BaVOF$_{4}$ (Pca2$_{1}$) | r²SCAN+U | B/G ratio: 2.26 | v$_{l}$: 4.40 km/s | transverse sound velocity: 2.32 km/s | average sound velocity: 2.60 km/s | Debye temperature: 322 K | κ$_{min}$: 0.87 W m-1 K-1
KClF$_{6}$ (R-3) | r2SCAN | B/G ratio: 1.89 | v$_{l}$: 3.50 km/s | transverse sound velocity: 1.95 km/s | average sound velocity: 2.17 km/s | Debye temperature: 268 K | κ$_{min}$: 0.71 W m-1 K-1